Calculated properties

Within GGA-PBEsol, A15 niobium-germanium (+3% strain along [001], no Poisson relaxation) is found to have a minimum optical phonon frequency ω_min at the Γ point (imaginary modes negative) of -38.64 1/cm.